Calculated properties

[DFT (r2SCAN)] Nd2WC2 (space group P42/mnm) (remark: 4f levels left out): energy above hull (E_hull) = 0.0 meV/atom, N(E_F) = 0.46 per eV per atom, γ_band = 5.45 mJ/(mol K²), ρ = 9.37 g/cm³, formation enthalpy with spin-orbit coupling = -0.290 eV/atom
[r2SCAN+rVV10] Cs3Na2SnP3 (space group Cmce): constant-volume heat capacity (Cv, 50 K) = 95.4 J/(mol K), constant-volume heat capacity (Cv, 100 K) = 159.3 J/(mol K), constant-volume heat capacity (Cv, 200 K) = 202.5 J/(mol K), constant-volume heat capacity (Cv, 298 K) = 214.2 J/(mol K), constant-volume heat capacity (Cv, 600 K) = 221.4 J/(mol K), constant-volume heat capacity (Cv, 1000 K) = 223.2 J/(mol K)
[DFT (r2SCAN)] V2MoB2 (space group P4/mbm): energy above hull (E_hull) = 58 meV/atom, cohesive energy per atom = 6.15 eV/atom, N(E_F) = 0.36 per eV per atom, γ_band = 4.25 mJ/(mol K²), ρ = 7.04 g/cm³
[DFT (r2SCAN)] InGa4Sn (space group P6/mmm): energy above hull (E_hull) = 136 meV/atom, cohesive energy per atom = 2.70 eV/atom, N(E_F) = 0.40 per eV per atom, γ_band = 5.70 mJ/(mol K²), ρ = 6.33 g/cm³, formation enthalpy with spin-orbit coupling = 0.138 eV/atom
[r2SCAN+rVV10] Ca2ScHfBi4 (space group P2/m): energy above hull (E_hull) = 10 meV/atom, cohesive energy per atom = 3.95 eV/atom, N(E_F) = 0.25 per eV per atom, γ_band = 4.72 mJ/(mol K²), ρ = 7.98 g/cm³, formation enthalpy with spin-orbit coupling = -0.764 eV/atom
[DFT (r2SCAN)] Ta3Ru4Ga (space group P4/mmm): energy above hull (E_hull) = 63 meV/atom, cohesive energy per atom = 6.97 eV/atom, N(E_F) = 0.76 per eV per atom, γ_band = 14.32 mJ/(mol K²), ρ = 13.96 g/cm³, formation enthalpy with spin-orbit coupling = -0.487 eV/atom
[DFT (r2SCAN)] MgHf2Ti2 (space group Cmmm): energy above hull (E_hull) = 79 meV/atom, cohesive energy per atom = 4.69 eV/atom, N(E_F) = 0.87 per eV per atom, γ_band = 10.20 mJ/(mol K²), ρ = 7.87 g/cm³, formation enthalpy with spin-orbit coupling = 0.065 eV/atom
[DFT (r2SCAN)] ordered CaMg1.5Cd0.5 (space group P63/mmc): energy above hull (E_hull) = 0.0 meV/atom, cohesive energy per atom = 1.95 eV/atom, N(E_F) = 0.53 per eV per atom, γ_band = 3.72 mJ/(mol K²), ρ = 2.73 g/cm³
[DFT (r2SCAN)] CuCdVO4 (space group Cmcm): constant-volume heat capacity (Cv, 50 K) = 36.4 J/(mol K), constant-volume heat capacity (Cv, 100 K) = 73.5 J/(mol K), constant-volume heat capacity (Cv, 200 K) = 115.5 J/(mol K), constant-volume heat capacity (Cv, 298 K) = 137.2 J/(mol K), constant-volume heat capacity (Cv, 600 K) = 162.4 J/(mol K), constant-volume heat capacity (Cv, 1000 K) = 170.1 J/(mol K)
[DFT (r2SCAN)] compound AuZn3: volume change vs. the unreacted elements = -0.617 %, enthalpy of formation = -69.2 kJ/mol, energy above the convex hull of competing phases = -23.2 kJ/mol, E-modulus = 88.1 GPa, K = 117 GPa, rigidity modulus = 32 GPa
[DFT (r2SCAN)] Hf3Pd2Si4 (space group C2/m): energy above hull (E_hull) = 91 meV/atom, cohesive energy per atom = 5.86 eV/atom, N(E_F) = 0.35 per eV per atom, γ_band = 7.47 mJ/(mol K²), ρ = 9.80 g/cm³, formation enthalpy with spin-orbit coupling = -0.750 eV/atom
[PBEsol+DMFT] Ni7Cu2 (space group P-31m), pressurized to 4 GPa: Sommerfeld coefficient γ = 120.69 mJ/(mol K²)
[DFT (r2SCAN)] YScGaAl (space group F-43m): energy above hull (E_hull) = 127 meV/atom, cohesive energy per atom = 4.15 eV/atom, N(E_F) = 0.41 per eV per atom, γ_band = 3.88 mJ/(mol K²), ρ = 4.55 g/cm³
[DFT (r2SCAN)] Pd7Pt3Cu2 (space group P2/m): energy above hull (E_hull) = 94 meV/atom, cohesive energy per atom = 4.45 eV/atom, N(E_F) = 1.23 per eV per atom, γ_band = 34.8 mJ/(mol K²), ρ = 13.71 g/cm³, formation enthalpy with spin-orbit coupling = 0.014 eV/atom
[PBEsol+DMFT] TaNi2B4 (space group Immm): Sommerfeld coefficient γ = 6.853 mJ/(mol K²)
[r2SCAN+rVV10] CsK2Ag3Bi2 (space group R-3m): lattice vibrational entropy at 50 K = 101.6 J/(mol K), lattice vibrational entropy at 100 K = 209.6 J/(mol K), lattice vibrational entropy at 200 K = 338.4 J/(mol K), lattice vibrational entropy at 298 K = 416.0 J/(mol K), lattice vibrational entropy at 600 K = 554.4 J/(mol K), lattice vibrational entropy at 1000 K = 656.0 J/(mol K)
[DFT (r2SCAN)] Y2TiPt9 (space group P4/mmm): energy above hull (E_hull) = 1 meV/atom, cohesive energy per atom = 6.36 eV/atom, N(E_F) = 0.55 per eV per atom, γ_band = 15.6 mJ/(mol K²), ρ = 16.65 g/cm³, formation enthalpy with spin-orbit coupling = -0.981 eV/atom
[PBEsol+DMFT] (010)-oriented Hf2NiP surface (space group P21/m), 7.1 Å thin film: Sommerfeld coefficient γ = 8.824 mJ/(mol K²)
[PBEsol+DMFT] (100)-oriented Ni6SnSe2 surface (space group I4mm), 3.6 Å thin film: Sommerfeld coefficient γ = 43.344 mJ/(mol K²)
[DFT (r2SCAN)] SrPdAl (space group Pnma): energy above hull (E_hull) = 43 meV/atom, cohesive energy per atom = 3.80 eV/atom, N(E_F) = 0.46 per eV per atom, γ_band = 3.27 mJ/(mol K²), ρ = 5.30 g/cm³
[DFT (r2SCAN)] NiPd2 (space group C2/m): energy above hull (E_hull) = 30 meV/atom, cohesive energy per atom = 4.27 eV/atom, N(E_F) = 0.66 per eV per atom, γ_band = 4.65 mJ/(mol K²), ρ = 10.88 g/cm³
[r2SCAN+rVV10] amorphous hafnium barium oxide (Ba/(Hf+Ba) = 0.15) (remark: a learned potential made the glass): vibrational contribution to the entropy at 300 K = 2.66 k_B per atom, ZPVE = 64.0 meV/atom
[DFT (r2SCAN)] Mg2Pt5B (space group I4mm): energy above hull (E_hull) = 34 meV/atom, cohesive energy per atom = 5.43 eV/atom, N(E_F) = 0.36 per eV per atom, γ_band = 6.72 mJ/(mol K²), ρ = 13.61 g/cm³, formation enthalpy with spin-orbit coupling = -0.637 eV/atom
[DFT (r2SCAN)] YCoZn2 (space group Cmcm): energy above hull (E_hull) = 118 meV/atom, cohesive energy per atom = 3.17 eV/atom, N(E_F) = 0.46 per eV per atom, γ_band = 4.28 mJ/(mol K²), ρ = 6.76 g/cm³